Calculated properties

We ran r2SCAN+rVV10 on Li<sub>2</sub>PbCeBr<sub>8</sub> in P-1 and found that its m<sub>e</sub>* (DOS) is 33 m0, its effective conduction band density of states (300 K) is 4.8e+21 cm^-3, its spacing of the two lowest CBs is 0.13 eV, its valence-band hole effective mass is 2.5 m0, its hole DOS mass m<sub>dh</sub> is 3.0 m0 and its effective density of states in the valence band at 300 K is 1.3e+20 cm^-3.
We ran r2SCAN meta-GGA on Na<sub>2</sub>(H<sub>2</sub>SeO<sub>3</sub>)(SeO<sub>4</sub>)·H<sub>2</sub>O in Cmc2<sub>1</sub> and found that its m<sub>e</sub>* (DOS) is 4.9 m0, its effective conduction band density of states (300 K) is 2.7e+20 cm^-3, its spacing of the two lowest CBs is 0.27 eV, its valence-band hole effective mass is 3.9 m0, its hole DOS mass m<sub>dh</sub> is 5.7 m0 and its effective density of states in the valence band at 300 K is 3.4e+20 cm^-3.
We ran r2SCAN+rVV10 on Rb<sub>4</sub>CePm<sub>3</sub>S<sub>8</sub> in R-3m and found that its m<sub>e</sub>* (DOS) is 0.91 m0, its effective conduction band density of states (300 K) is 2.2e+19 cm^-3, its energy offset of the next same-spin conduction band is 0.00 eV, its ΔE from CBM to opposite-spin CBM is 0.03 eV, its hole DOS mass m<sub>dh</sub> is 16 m0 and its effective density of states in the valence band at 300 K is 1.6e+21 cm^-3.
We ran r2SCAN+U on MgCoSnO<sub>4</sub> in Imma and found that its m<sub>e</sub>* (DOS) is 0.33 m0, its effective conduction band density of states (300 K) is 4.9e+18 cm^-3, its energy offset of the next same-spin conduction band is 1.42 eV, its valence-band hole effective mass is 2.4 m0, its hole DOS mass m<sub>dh</sub> is 4.4 m0 and its effective density of states in the valence band at 300 K is 2.3e+20 cm^-3.